Calculated properties

Fe$_{3}$Sr$_{2}$O$_{3}$Se$_{2}$ [Pbam] | r²SCAN | bulk modulus B 84 GPa
RhRu$_{2}$Ta [P4/mmm] | r²SCAN | bulk modulus B 296 GPa
LaRh2Si2 [I4/mmm] | r²SCAN | bulk modulus B 130 GPa
Cr$_{3}$VMo$_{2}$Nb$_{2}$C$_{4}$ [I4mm] | GGA-PBEsol | bulk modulus B 284 GPa
Zr4Ni2N [Fd-3m] | GGA-PBEsol | bulk modulus B 162 GPa
Mg2Ru5AlP2 [P4/mbm] | r²SCAN | bulk modulus B 187 GPa
UPt2In [I4/mmm] | GGA-PBEsol | bulk modulus B 162 GPa
Be$_{2}$GeSiP$_{4}$ [I-4] | MACE-MPA-0 (machine-learned potential) | bulk modulus B 89 GPa